Computed values

- Pb₂S₃Sn₄Te₃ (Pm): DFT-PBEsol mean distance from the Pb site to its 6 nearest neighbours 3.089 Å